First-principles data

Task: estimate the r2SCAN meta-GGA result for ScAg3Y2S6 (C2/m, no. 12).
Answer: Y-site Vzz 3.41 ×10²¹ V/m², asymmetry parameter of the electric field gradient at Y 0.06, Sc-site Vzz -0.90 ×10²¹ V/m², asymmetry parameter of the electric field gradient at Sc 0.30, abs(CQ) for Sc 4.77 MHz and highest Sc NQR frequency 1.01 MHz

Task: estimate the r2SCAN+rVV10 result for RuAg2CsBr8 (P-1, no. 2).
Answer: Cs-site Vzz 5.50 ×10²¹ V/m², asymmetry parameter of the electric field gradient at Cs 0.51, abs(CQ) for Cs 0.456 MHz, highest Cs NQR frequency 0.095 MHz, Ag-site Vzz -5.62 ×10²¹ V/m² and asymmetry parameter of the electric field gradient at Ag 0.74

Q: What does r2SCAN+rVV10 give for La8As3NTe4 (R-3m, no. 166)?
A: The As-site Vzz is -1.17 ×10²¹ V/m², the asymmetry parameter of the electric field gradient at As is 0.51, the abs(CQ) for As is 8.81 MHz, the highest As NQR frequency is 4.59 MHz, the N-site Vzz is 0.20 ×10²¹ V/m² and the asymmetry parameter of the electric field gradient at N is 0.00.

Task: estimate the r2SCAN meta-GGA result for Ca6N3Br2Cl (P-3m1, no. 164).
Answer: Br-site Vzz 10.3 ×10²¹ V/m², asymmetry parameter of the electric field gradient at Br 0.00, abs(CQ) for Br 76.7 MHz, highest Br NQR frequency 38.4 MHz, Cl-site Vzz 2.30 ×10²¹ V/m² and asymmetry parameter of the electric field gradient at Cl 0.00